Computed values

* La$_2$ZnGa (Pmm2): BLYP (remark: doubtful: it includes the strain energy of another functional's geometry) formation energy -0.42 eV per atom
* spinel zinc thiochromite (Fd-3m): PBEsol+U electronic contribution to the dielectric constant 9.45, vibrational part of the static dielectric constant 2.10, index of refraction (n) 3.07, birefringence Δn 0.000, R (below E$_g$) 0.259, electronic part of the polarisability (α$_{el}$) 21.7 Å³ per formula unit
* Ti$_2$TaW$_2$Mo$_4$ (C2/m): r2SCAN stiffness matrix element C$_{11}$ 358 GPa, stiffness matrix element C$_{12}$ 140 GPa, stiffness matrix element C$_{13}$ 189 GPa, stiffness matrix element C$_{22}$ 405 GPa, stiffness matrix element C$_{23}$ 151 GPa, stiffness matrix element C$_{33}$ 322 GPa
* NbSnSb (Fddd): r2SCAN Nb 4d partial density of states at the Fermi level per eV per Nb atom 0.70, Sn 5s partial density of states at the Fermi level per eV per Sn atom 0.018, Sn 5p partial density of states at the Fermi level per eV per Sn atom 0.23, Sb 5s partial density of states at the Fermi level per eV per Sb atom 0.022, Sb 5p partial density of states at the Fermi level per eV per Sb atom 0.11
* barium orthoborate (C2/m): r2SCAN stiffness matrix element C$_{44}$ 22.4 GPa, stiffness matrix element C$_{55}$ 39.1 GPa, stiffness matrix element C$_{66}$ 25.2 GPa, stiffness matrix element C$_{15}$ 24.9 GPa, stiffness matrix element C$_{25}$ 0.2 GPa, stiffness matrix element C$_{35}$ -2.8 GPa
* brannerite-type ZnV2O6 (C2/m), V on Zn's site: r2SCAN with HSE06 band edges 0–0 transition energy for hole capture starting from charge state +1 1.97 eV, relaxation energy for hole capture in charge state +1 0.45 eV, mean phonon energy of the q → q + 1 hole-capture transition with q = +1 102 meV, HR factor S, lower limit (h⁺ capture, charge state +1) 4.4, classical NMP hole-capture barrier (initial charge state +1) 1.31 eV, peak photon energy emitted if hole capture by the +1 charge state is radiative 1.53 eV
* VNi$_5$ (Cmmm): r2SCAN atomic volume 10.7 Å³ per atom
* Er5Mo2O12 (C2): HSE06 (remark: 4f levels left out) calculated min. direct gap 1.51 eV
* Cs$_3$Rb$_2$AtO$_6$ (C2/m): r2SCAN shifted to the HSE06 gap calculated absorption threshold measured from the band-gap energy 0.39 eV, direct optical absorption onset E$_{onset}$ at 10 μm⁻¹ 3.58 eV, direct optical absorption coefficient α at λ = 589 nm 0.00 per μm, ideal PCE at 0.5 μm absorber thickness (direct transitions only) 4.3 %
* HfCuBi (I4/mmm): r2SCAN+rVV10 density of states at the Fermi level with spin-orbit coupling 0.43 per eV per atom
* MoPt2Ge2Si (Pmc21): r2SCAN plasma frequency ω$_p$ 3.47 eV, r.m.s. Fermi speed 5.96 ×10⁵ m/s, product of resistivity and mean free path 25.3 ×10⁻¹⁶ Ω m², smallest intraband plasma frequency 2.48 eV, maximum Drude plasma frequency 4.03 eV, ρλ along the most favorable axis 20.2 ×10⁻¹⁶ Ω m²
* MgBeSe$_2$ (I-42d), at a temperature of 600 K: r2SCAN lattice component of thermal conductivity (κ$_l$) 8.6 W/mK, lattice thermal conductivity κ$_l$ in the absence of isotopic disorder 8.9 W/mK, polycrystalline lattice thermal conductivity (100 nm grain size) 5.3 W/mK, thermal diffusivity α (lattice only) 4.6 mm²/s, isochoric volumetric heat capacity 1.87 MJ/(m³ K), heat-capacity-weighted anharmonic linewidth-to-frequency ratio in percent 1.7